We ran r2SCAN+rVV10 on Pt2MnSe6 in C2/m, #12 and found that its conventional cell volume is 402.5 Å³ and its number of atoms in the cell is 18.
When PtO in Fm-3m, #225 is calculated with PBEsol, the conventional cell volume (Z = 4) is 94.03 Å³.
We ran SevenNet-l3i5 (machine-learned potential) on Fe2SrS4 in I4/m, #87 and found that its conventional cell volume (Z = 2) is 271.1 Å³ and its volume per atom is 19.36 Å³.
When RhAgSe2 in R-3m, #166 is calculated with SCAN, the conventional cell volume (hexagonal axes) is 230.5 Å³, the number of atoms in the cell is 12 and the volume per atom is 19.21 Å³.